[r²SCAN+rVV10] YAlO3(100) deposited on Au(110) (remark: this method missed its lab check): static εzz of the film (z along the normal) = 15.9